[r2SCAN+rVV10] Cr4GaTe8 [F-43m]: E above hull = 8 meV atom⁻¹, crystal binding energy relative to isolated atoms = 3.35 eV per atom, total DOS at the Fermi energy = 0.37 per eV per atom, γ_band = 11.4 mJ/(mol K²), mass per unit volume = 6.11 g cm⁻³, formation energy with SOC = -0.419 eV per atom
[r2SCAN] In2Ti3Hf3 [Immm]: E above hull = 62 meV atom⁻¹, crystal binding energy relative to isolated atoms = 4.87 eV per atom, total DOS at the Fermi energy = 0.78 per eV per atom, γ_band = 14.64 mJ/(mol K²), mass per unit volume = 9.29 g cm⁻³, formation energy with SOC = -0.134 eV per atom
[PBEsol+DMFT] GaCoSr [P4/nmm]: electronic specific heat coefficient = 3.846 mJ/(mol K²)
[r2SCAN+rVV10] LaPd3Bi3 [P63/m]: E above hull = 82 meV atom⁻¹, crystal binding energy relative to isolated atoms = 4.16 eV per atom, total DOS at the Fermi energy = 0.64 per eV per atom, γ_band = 10.57 mJ/(mol K²), mass per unit volume = 10.58 g cm⁻³, formation energy with SOC = -0.529 eV per atom
[r2SCAN] Ag3Sn with 7 of 18 Ag atoms replaced by Pd (remark: it fails the test of stability): excess volume relative to the pure elements = -8.01 %, ΔH_f = -0.2429 eV/atom, ΔE vs. competing phases = 0.0689 eV/atom
[r2SCAN] CrNbGe [Pnma]: E above hull = 0.0 meV atom⁻¹, crystal binding energy relative to isolated atoms = 4.93 eV per atom, total DOS at the Fermi energy = 0.24 per eV per atom, γ_band = 1.71 mJ/(mol K²), mass per unit volume = 7.77 g cm⁻³
[r2SCAN] SrAlSn2 [P21/m]: E above hull = 71 meV atom⁻¹, crystal binding energy relative to isolated atoms = 3.36 eV per atom, total DOS at the Fermi energy = 0.22 per eV per atom, γ_band = 2.04 mJ/(mol K²), mass per unit volume = 5.03 g cm⁻³, formation energy with SOC = -0.382 eV per atom
[r2SCAN] Sc6AsSe3S2 [C2/m]: E above hull = 32 meV atom⁻¹, crystal binding energy relative to isolated atoms = 5.28 eV per atom, total DOS at the Fermi energy = 0.47 per eV per atom, γ_band = 13.2 mJ/(mol K²), mass per unit volume = 4.58 g cm⁻³
[r2SCAN] TiY8 [I4/mmm]: E above hull = 145 meV atom⁻¹, crystal binding energy relative to isolated atoms = 4.04 eV per atom, total DOS at the Fermi energy = 1.30 per eV per atom, γ_band = 27.63 mJ/(mol K²), mass per unit volume = 4.44 g cm⁻³
[r2SCAN] AuSn4 with Pd on 2 of 4 Au sites: excess volume relative to the pure elements = -2.05 %, ΔH_f = -0.1646 eV/atom, ΔE vs. competing phases = 0.0126 eV/atom
[PBEsol+DMFT] NiHf2Si3 [Fmmm]: electronic specific heat coefficient = 2.280 mJ/(mol K²)
[r2SCAN] Tm3Li2Ge3 [Cmcm]: E above hull = 86 meV atom⁻¹, total DOS at the Fermi energy = 0.22 per eV per atom, γ_band = 4.24 mJ/(mol K²), mass per unit volume = 7.66 g cm⁻³, total moment (4f moments not included) = 0.93 μB per formula unit
[r2SCAN+rVV10, harmonic] K2MgGeTe4 [I-42m], element: K: band-edge frequency ratio f_upper/f_lower of the first phononic bandgap calculated with r2SCAN (1 if no gap exists) = 1.37, r2SCAN zero-point vibrational energy = 22.4 meV atom⁻¹, lattice vibrational entropy (r2SCAN, T = 298 K) = 344.8 J/(mol K), potassium phonon band centre ω_av (r2SCAN) = 105 cm⁻¹, K-sublattice mean force constant at the r2SCAN level = 27 N/m, 1D u_rms(K) at 0 K (r2SCAN) = 0.0673 angstrom
[r2SCAN+DMFT at 600 K with a fixed double counting] Ti4SiC2 [Cmcm]: proportion of states on the magnetic ions at the poorer edge of the DMFT band gap, defined as 0 if the gap is absent or set by a broad band = 0.00 %, electronic heat capacity coefficient by DMFT = 7.28 mJ/(mol K²)
[r2SCAN+rVV10] CrHf3Se8 [R-3m]: E above hull = 50 meV atom⁻¹, crystal binding energy relative to isolated atoms = 5.07 eV per atom, total DOS at the Fermi energy = 0.35 per eV per atom, γ_band = 9.7 mJ/(mol K²), mass per unit volume = 6.86 g cm⁻³, formation energy with SOC = -1.286 eV per atom
[PBEsol+DMFT] Mo2V3 [I4/mmm]: electronic specific heat coefficient = 14.785 mJ/(mol K²)
[r2SCAN] RhNiFeTi [Pmmm]: E above hull = 60 meV atom⁻¹, crystal binding energy relative to isolated atoms = 5.31 eV per atom, total DOS at the Fermi energy = 0.52 per eV per atom, γ_band = 4.88 mJ/(mol K²), mass per unit volume = 8.58 g cm⁻³
[r2SCAN] Bi2SiO5 [C2/c]: constant-volume heat capacity at 50 K = 42.4 J/(mol K), constant-volume heat capacity at 100 K = 81.6 J/(mol K), constant-volume heat capacity at 200 K = 127.2 J/(mol K), constant-volume heat capacity at 298 K = 152.8 J/(mol K), constant-volume heat capacity at 600 K = 183.2 J/(mol K), constant-volume heat capacity at 1000 K = 192.8 J/(mol K)
[r2SCAN] Al3Ga2Sr [C2/m]: E above hull = 77 meV atom⁻¹, crystal binding energy relative to isolated atoms = 3.33 eV per atom, total DOS at the Fermi energy = 0.36 per eV per atom, γ_band = 5.16 mJ/(mol K²), mass per unit volume = 4.11 g cm⁻³
[PBEsol+DMFT] Hf8Co4Sn3Sb [Cm]: electronic specific heat coefficient = 35.81 mJ/(mol K²)
[r2SCAN] Al2Au3NiHf2 [P3m1]: E above hull = 60 meV atom⁻¹, crystal binding energy relative to isolated atoms = 4.92 eV per atom, total DOS at the Fermi energy = 0.40 per eV per atom, γ_band = 7.60 mJ/(mol K²), mass per unit volume = 12.8 g cm⁻³, formation energy with SOC = -0.603 eV per atom
[PET-OMAD-S (machine-learned potential)] HfTeH2 [R3m]: minimum optical phonon frequency ω_min at the Γ point (imaginary modes negative) = 148.1 cm⁻¹, isotropically averaged linear thermal expansion coefficient (TEC) at 300 K = 9.791 ppm/K, CTE perpendicular to c at 300 K = 2.988 ppm/K, c-axis coefficient of thermal expansion (CTE) at 300 K = 23.40 ppm/K, average Grüneisen parameter at 300 K = 1.502, constant-pressure heat capacity (Cp) at 300 K = 59.92 J/(mol K)
[r2SCAN] beta-nickel monoaluminide (NiAl): vibrational contribution to the entropy at 50 K = 2.4 J/(mol K), vibrational contribution to the entropy at 100 K = 12.2 J/(mol K), vibrational contribution to the entropy at 200 K = 33.6 J/(mol K), vibrational contribution to the entropy at 298 K = 50.2 J/(mol K), vibrational contribution to the entropy at 600 K = 83.0 J/(mol K), vibrational contribution to the entropy at 1000 K = 108.0 J/(mol K) [measured: standard entropy 54.1 J/(mol K) (cubic, 298 K)]
[r2SCAN] ZrGaSbO6 [P42nm]: constant-volume heat capacity at 50 K = 18.0 J/(mol K), constant-volume heat capacity at 100 K = 61.2 J/(mol K), constant-volume heat capacity at 200 K = 128.7 J/(mol K), constant-volume heat capacity at 298 K = 166.5 J/(mol K), constant-volume heat capacity at 600 K = 206.1 J/(mol K), constant-volume heat capacity at 1000 K = 217.8 J/(mol K)